DFT results

At the r²SCAN+rVV10 level, tetragonal ZrO2(100)/rhombohedral AlF3(01-12) shows a work of separation of 0.55 J/m², a shortest distance across of 2.24 Å and an interface dipole of 0.53 eV.
At the r²SCAN+rVV10 level, hexagonal Nb3Te4(10-10)/orthorhombic GdAlO3(001) (remark: this method failed a lab check: work of separation) shows a work of separation of 1.38 J/m².
At the r²SCAN+rVV10 level, Pnma Ca2Sn(100) on R-3m Ba2PCl(01-12) shows a work of separation of 0.866 J/m², a shortest distance across of 2.67 Å and an interface dipole of 1.91 eV.
According to r²SCAN+rVV10, C15 YRh2(110)/cubic La2Hf2O7(110) (remark: this method failed a lab check: work of separation) has a work of separation of 1.34 J/m².
At the r²SCAN+rVV10 level, Pbca PdSe2(001) on Fd-3m Ge(100) shows a work of separation of 0.712 J/m² and a shortest distance across of 2.59 Å.
At the r²SCAN+rVV10 level, Pm-3m CuAu3(100) on Fm-3m Cu(100), fit 3 shows a work of separation of 3.19 J/m², a shortest distance across of 2.43 Å and a contact potential of 0.343 eV.
At the r²SCAN+rVV10 level, cubic SiGe(110)/tetragonal AlGaAs2(100) [zincblende (110)] shows a work of separation of 2.33 J/m², a shortest distance across of 2.39 Å and an interface dipole of 0.422 eV.
At the r²SCAN+rVV10 level, tetragonal AlInP2(100) [zincblende (110)]/cubic ZrO2(110) shows a work of separation of 1.29 J/m², a shortest distance across of 1.72 Å and an interface dipole of 2.64 eV.
According to r²SCAN+rVV10, Ti(0001) deposited on TaB(101) (remark: this method failed its lab check) has a work of separation of 4.97 J/m², a work of adhesion (at most twice the metal's surface energy) of 4.81 J/m² and a contact angle of 0 degrees.
At the r²SCAN+rVV10 level, orthorhombic Mo2C(101)/orthorhombic PbZrO3(011) (remark: this method failed a lab check: work of separation) shows a work of separation of 2.50 J/m².
According to r²SCAN+rVV10, rhombohedral RbErO2(0001)/rhombohedral LiCoO2(10-14) has a work of separation of 0.313 J/m², a shortest distance across of 3.13 Å and an interface dipole of -2.01 eV.
According to r²SCAN+rVV10, C2/c Cu6Sn5(001) on P4/mmm CoPt(100) has a work of separation of 3.50 J/m², a shortest distance across of 2.51 Å and a contact potential of -0.230 eV.
According to r²SCAN+rVV10, F-43m GaAs(111)B on F-43m GaP(111)A, fit 4 has a work of separation of 2.77 J/m² and a shortest distance across of 2.33 Å.
At the r²SCAN+rVV10 level, double-layer TaTe4I (remark: this method failed a lab check: work of separation) shows a work of separation of 0.281 J/m².
At the r²SCAN+rVV10 level, tetragonal HfO2(100)/cubic In2O3(110) shows a work of separation of 3.02 J/m², a shortest distance across of 2.07 Å and an interface dipole of -0.07 eV.
At the r²SCAN+rVV10 level, Cm ScAl3N4(010) [wurtzite (11-20)] on Pmc21 InGaN2(010) [wurtzite (10-10)] shows a work of separation of 1.91 J/m², a shortest distance across of 1.95 Å and an interface dipole of -0.50 eV.
At the r²SCAN+rVV10 level, perovskite Ti3AlC(100)/orthorhombic YF3(010) (remark: this method failed a lab check: work of separation) shows a work of separation of 0.798 J/m².
According to r²SCAN+rVV10, tetragonal AgAlS2(101)/tetragonal CuAlSe2(101) has a work of separation of 1.32 J/m², a shortest distance across of 2.28 Å and an interface dipole of 0.19 eV.
According to r²SCAN+rVV10, cubic SrO(100)/aragonite-type LaBO3(101) has a work of separation of 0.95 J/m², a shortest distance across of 2.38 Å and an interface dipole of -1.04 eV.
According to r²SCAN+rVV10, Pnnm CuSe2(010) on P4/mmm MnIr(110) has a work of separation of 3.00 J/m², a shortest distance across of 2.44 Å and a contact potential of 0.36 eV.
At the r²SCAN+rVV10 level, fcc Rh(100)/kesterite Cu2ZnGeTe4(001) (remark: this method failed a lab check: work of separation) shows a work of separation of 2.90 J/m².
At the r²SCAN+rVV10 level, tetragonal PaAs2(001)/monoclinic CuAl(10-1), coincidence cell 2 shows a work of separation of 1.67 J/m², a shortest distance across of 2.34 Å and a contact potential of 0.112 eV.
According to r²SCAN+rVV10, P42/mnm MgF2(110) on I-4 ZnIn2Te4(100) has a work of separation of 0.13 J/m², a shortest distance across of 2.94 Å and an interface dipole of 0.08 eV.
At the r²SCAN+rVV10 level, L12 HfIr3(111)/fcc Au(111) shows a work of separation of 3.62 J/m², a shortest distance across of 2.82 Å and a contact potential of -0.409 eV.
According to r²SCAN+rVV10, cubic Yb(110)/cubic BaO(100), coincidence cell 2 (remark: this method failed a lab check: work of separation) has a work of separation of 0.964 J/m².
At the r²SCAN+rVV10 level, bcc Ta(100)/cubic CoSi(100) shows a work of separation of 4.16 J/m², a shortest distance across of 2.27 Å and a contact potential of -0.57 eV.
According to r²SCAN+rVV10, Fm-3m TbTe(100) on I-43d Cu15Si4(100) has a work of separation of 1.69 J/m², a shortest distance across of 2.60 Å and a contact potential of -1.37 eV.
According to r²SCAN+rVV10, cubic FeCo(110)/cubic Li2S(110) (remark: this method failed a lab check: work of separation) has a work of separation of 1.46 J/m².
At the r²SCAN+rVV10 level, cubic NaCl(110)/orthorhombic GeS(100) shows a work of separation of 0.269 J/m², a shortest distance across of 3.04 Å and an interface dipole of 0.0936 eV.
According to r²SCAN+rVV10, P63/mmc WS2(0001) on Pm-3m KMgH3(110) has a work of separation of 0.241 J/m², a shortest distance across of 2.78 Å and an interface dipole of -0.00607 eV.
At the r²SCAN+rVV10 level, fcc Cu(111)/hexagonal GaN(0001)A, coincidence cell 3 (remark: this method failed a lab check: work of separation) shows a work of separation of 2.48 J/m².
According to r²SCAN+rVV10, P63/mmc Sm(0001) on I4/mmm Ca2ZnN2(110) (remark: this method failed a lab check: work of separation) has a work of separation of 1.85 J/m².